Calculated properties

SevenNet-l3i5 (machine-learned potential) predicts that the vanadium iridium silicide V<sub>2</sub>Ir<sub>3</sub>Si [P4/mmm, No. 123] has a conventional cell volume of 82.71 Å³ and a number of atoms in the cell of 6. DFT-r2SCAN gives intermetallic Nb<sub>2</sub>MoZn [P4/mmm, No. 123] a cell volume of 65.60 Å³, a number of atoms in the cell of 4 and a volume per atom of 16.40 Å³. MACE-MPA-0 (machine-learned potential) predicts that intermetallic Ti<sub>4</sub>Ni<sub>3</sub> [P6/mmm, No. 191] has a cell volume V (7 atoms) of 96.69 Å³. DFT-PBEsol gives GaAl5 [C2/m] a cell volume (Z = 2) of 195.9 Å³ and a volume per atom of 16.33 Å³.